First-principles data

ZrSnO4 in I41md by HSE06 hybrid DFT (remark: doubtful: it includes the strain energy of another functional's geometry) → formation energy referenced to the P42/mnm phases of SnO2 and ZrO2 34.10 meV/atom